Computed values

Formula & Symmetry & Functional & Result \\
\hline
ordered BaSb$_{0.25}$As$_{0.75}$ & P1 & r2SCAN meta-GGA & unit cell volume 283.4 Å³; number of atoms in the cell 8; volume per atom 35.43 Å³ \\
Bi2 C2 Hf3 & R-3m & r²SCAN+D4 & cell volume (hexagonal axes, Z = 3) 407.2 Å³; volume per atom 19.39 Å³ \\
Pd1 Se7 Ta2 & C2/m & r²SCAN+rVV10 & unit cell volume (40 atoms) 895.6 Å³; volume per atom 22.39 Å³ \\
Cd2SiO4 & R-3 & HSE06 hybrid DFT & conventional cell volume (hexagonal axes) 1944 Å³; number of formula units Z 18 \\
Pt1 Ta5 & Cmmm & r²SCAN+D3(BJ)-ATM & volume of the conventional unit cell 207.5 Å³; number of atoms in the cell 12 \\
Al1 Ga2 In1 O6 & Cm & DFT (PBEsol) & unit cell volume 224.3 Å³; number of formula units Z 2 \\
Ac1 O6 Ta2 & Cmcm & r²SCAN+rVV10 & cell volume 507.6 Å³; number of atoms in the cell 36 \\
Ag1 Ba8 Zn2 & C2/m & r2SCAN meta-GGA & volume of the unit cell (Z = 2) 988.7 Å³ \\
Br6 Eu1 Rb4 & R-3c & r²SCAN+rVV10 & unit-cell volume (hexagonal axes) 2476 Å³; number of atoms in the cell 66 \\
B1 Ni3 & Pnma & DFT (PBE) & cell volume V 151.4 Å³; number of atoms in the cell 16; volume per atom 9.460 Å³ \\
Pb1 S6 Ta3 & P6$_{3}$/mcm & DFT (PBE) & cell volume (Z = 2) 439.9 Å³ \\
Co1 Ga2 Ir1 & P4/mmm & r2SCAN meta-GGA & cell volume 51.12 Å³; number of atoms in the cell 4; volume per atom 12.78 Å³ \\
Ba2 Bi2 O1 Yb2 & I4/mmm & r²SCAN+rVV10 & unit cell volume (Z = 2) 425.3 Å³; volume per atom 30.38 Å³ \\
In3Al2As2Sb3 & Imm2 & CHGNet 0.3.0 (machine-learned potential) & cell volume V 616.4 Å³; number of atoms in the cell 20 \\
FeB-type MnB & - & PBE0 & volume of the unit cell 73.60 Å³; number of atoms in the cell 8 \\
Cu1 In1 Ni1 & P6$_{3}$/mmc & PET-OMat-S (machine-learned potential) & cell volume V 87.59 Å³; number of atoms in the cell 6 \\